crystal & symmetry & system & theory & remark & result & measured \\
\hline
Zn$_3$MgSc$_5$ & P6$_3$/mcm, #193 & - & r2SCAN & - & intensity reflection coefficient at 450 nm 48 %; intensity reflection coefficient at 550 nm 43 %; intensity reflection coefficient at 633 nm 45 %; intensity reflection coefficient at 650 nm 45 % & - \\
RuAcSr$_2$O$_6$ & P2$_1$/c, #14 & - & r2SCAN & - & magnetic moment 0.00 μB per atom & - \\
(001) Pd$_6$MnMg surface & I4mm, #107 & outermost layer 2 Pd, subsurface MnPd & r2SCAN & - & E$_{vac}$ − E$_F$ 4.90 eV & - \\
orthorhombic ZnGeN2 & Pna21 & interstitial Ge & r²SCAN with HSE06 band edges & further charges may be stable & ε(+2/+1) − E$_v$ 2.38 eV; E$_c$ − ε(+2/+1) 0.87 eV; ε(+1/0) − E$_v$ 2.43 eV; E$_c$ − ε(+1/0) 0.82 eV & - \\
InCuSiS$_4$ & I-4, #82 & - & r2SCAN & - & V/N 21.8 Å³/atom & - \\
Sc$_2$CF$_2$ & P-3m1, #164 & - & r²SCAN+rVV10 & - & computed energy band gap 1.24 eV & - \\
PtHg & P4/mmm & - & revTPSS & - & v$_L$ 3.59 km s⁻¹; v$_T$ 1.58 km s⁻¹; Debye temperature (Θ$_D$) 205 K & PtHg (tetragonal, P4/mmm): Debye temperature 206 K (from recoil-free fraction, in two-phase PtHg/Hg2Pt sample, 199Hg Mössbauer spectroscopy) \\
InY$_2$Rb$_3$O$_6$ & C2/m, #12 & - & r2SCAN & - & V$_{zz}$(Y) 9.19 ×10²¹ V/m²; EFG asymmetry parameter η at the Y site 0.00; V$_{zz}$(In) 5.30 ×10²¹ V/m²; EFG asymmetry parameter η at the In site 0.00; magnitude of e²qQ/h at the In site 98.8 MHz; highest nuclear quadrupole resonance frequency of indium 16.5 MHz & - \\